Calculated properties

Zr4NbGa3 (I4/mcm, No. 140) by DFT-r2SCAN => logarithmic volume derivative of the magnetic moment 1.69, bulk modulus of elasticity 122 GPa
Sr2BN2F (Pnma, No. 62), H_i by r²SCAN with HSE06 band edges => (+/-) level relative to the valence band maximum 2.19 eV, (+/-) level's depth below the conduction band minimum 1.55 eV
Na8As2S (C2/m) by DFT-r2SCAN => magnitude of the S quadrupole coupling constant 1.76 MHz, highest pure quadrupole resonance frequency of sulfur 0.997 MHz
VRe5N3 (P6_3mc, No. 186) by DFT-r2SCAN => shear modulus G 232 GPa, E-modulus 585 GPa
TaSiSe2 (P6_3/mmc, No. 194) by DFT-HSE06 => computed energy gap 0.00 eV
YScCuIn (F-43m, No. 216) by DFT-HSE06 (remark: doubtful: it includes the strain energy of another functional's geometry) => ΔHf -0.41 eV per atom
P-421m BaS3(100) on P21/c TaON(11-1) by r²SCAN+rVV10 => interface separation energy 0.771 J m-2, minimum distance across the interface d_min 2.51 angstrom, interface dipole (ID) -0.259 eV
Rb2NiPt2S4 (Fmmm) by r²SCAN+rVV10 => energy above hull (E_hull) 4 meV/atom, cohesive energy (E_coh) 4.31 eV per atom, density 5.82 g/cm3, formation energy per atom including spin-orbit coupling -0.839 eV per atom
Ag(111) on SrO-ended SrTiO3(001) (cubic perovskite structure) by r²SCAN+rVV10 (remark: this method failed a lab check: a work of adhesion's change between two substrates) => work of interfacial separation per unit area 0.67 J m-2, W_adh (upper limit 2 × metal surface energy) 0.67 J m-2, contact angle (CA) 117 degrees
TlCuCd2Sb2Se2S4 (I-4, No. 82) by DFT-r2SCAN => volume per atom 26.4 Å³/atom
ZrAuZnGa (Pmmm, No. 47) by DFT-r2SCAN => magnitude of the Zn quadrupole coupling constant 10.0 MHz, highest pure quadrupole resonance frequency of zinc 2.99 MHz, Ga-site Vzz 9.93 ×10²¹ V/m², Ga quadrupolar asymmetry parameter ηQ 0.42, magnitude of the Ga quadrupole coupling constant 41.1 MHz, highest pure quadrupole resonance frequency of gallium 21.1 MHz
Au2ZnSn (P2_1/m, No. 11) by DFT-r2SCAN => R(450 nm) 75 %, R(550 nm) 79 %, R(633 nm) 82 %, R(650 nm) 82 %